cubic perovskite KZnF3 (Pm-3m) was studied in PET-OMat-S (machine-learned potential), where its unit cell volume (5 atoms) equals 70.47 Å³ and its volume per atom equals 14.09 Å³.
Sn8PbGe (P4/m) was studied in WC, where its unit cell volume (Z = 1) equals 269.1 Å³.
monoclinic Pb2UO5 (C2/c, monoclinic) was studied in HSE06+D3, where its unit cell volume (Z = 4) equals 516.8 Å³.
Within hybrid DFT (HSE06), tetragonal TiCoIrSn (I-4m2, tetragonal) is found to have a unit cell volume of 117.3 Å³ and a number of formula units Z of 2.
tetragonal TiCu2Sn (P4/mmm, tetragonal) was studied in DFT (r2SCAN), where its unit cell volume (Z = 1) equals 61.24 Å³.
Within DFT (r2SCAN), cubic SrCaAgAu (F-43m, cubic) is found to have a unit cell volume (16 atoms) of 420.8 Å³.
vacancy-ordered double perovskite K2PtBr6 (Fm-3m) was studied in vdW-DF-cx, where its unit cell volume equals 1075 Å³, its number of atoms in the cell equals 36 and its volume per atom equals 29.86 Å³.
Within r2SCAN+rVV10, monoclinic CsCrP2Se2S5 (C2, monoclinic) is found to have a unit cell volume (22 atoms) of 561.9 Å³.
Within PBEsol+D3(BJ), cubic K3SeF (Pm-3m, cubic) is found to have a unit cell volume (5 atoms) of 122.5 Å³ and a volume per atom of 24.49 Å³.
monoclinic Ca2MgPd2 (C2/m, monoclinic) was studied in PET-OMAD-S (machine-learned potential), where its unit cell volume equals 220.4 Å³ and its number of formula units Z equals 2.
monoclinic CoGe was studied in DFT (r2SCAN), where its unit cell volume equals 207.4 Å³ and its number of atoms in the cell equals 16.
Within r2SCANh, monoclinic Tb3ONSe2 (C2/m, monoclinic) is found to have a unit cell volume of 585.8 Å³ and a number of formula units Z of 4.
rhombohedral Bi3GaSe6 (R3m, rhombohedral) was studied in rVV10, where its unit cell volume (hexagonal axes, Z = 3) equals 842.1 Å³.
Within DFT (r2SCAN), triclinic P2TeO7 (P-1, triclinic) is found to have a unit cell volume of 271.4 Å³ and a number of formula units Z of 2.
NdTeBr (P4/nmm) was studied in DFT-PBE, where its unit cell volume (6 atoms) equals 179.4 Å³ and its volume per atom equals 29.90 Å³.
Within DFT-PBEsol, tetragonal BaMg2Pb (P4/mmm, tetragonal) is found to have a unit cell volume of 124.6 Å³ and a number of atoms in the cell of 4.
Within SevenNet-0 (machine-learned potential), orthorhombic NbMo (Cmmm, orthorhombic) is found to have a unit cell volume of 68.03 Å³, a number of formula units Z of 2 and a volume per atom of 17.01 Å³.
Within optB88-vdW, tetragonal ZrVSn (P4/nmm, tetragonal) is found to have a unit cell volume of 117.6 Å³ and a number of formula units Z of 2.
orthorhombic ScZr2NbC4 (Imma, orthorhombic) was studied in DFT (r2SCAN), where its unit cell volume (Z = 4) equals 396.7 Å³.
Within DFT (r2SCAN), cubic BaB6 (Pm-3m, cubic) is found to have a unit cell volume of 77.70 Å³ and a number of formula units Z of 1.
Within DFT-PBE, monoclinic TlAg3Se2 (C2/m, monoclinic) is found to have a unit cell volume of 591.4 Å³, a number of formula units Z of 4 and a volume per atom of 24.64 Å³.
Na2Ti2O5 (C2/m) was studied in DFT (r2SCAN), where its unit cell volume (Z = 2) equals 242.6 Å³.
Zn4In5RhV2O18 (C2/m) was studied in hybrid DFT (HSE06), where its unit cell volume equals 693.6 Å³, its number of atoms in the cell equals 60 and its volume per atom equals 11.56 Å³.
Within HISS+SOC, PtAu2 (P-3m1) is found to have a unit cell volume of 49.31 Å³ and a number of formula units Z of 1.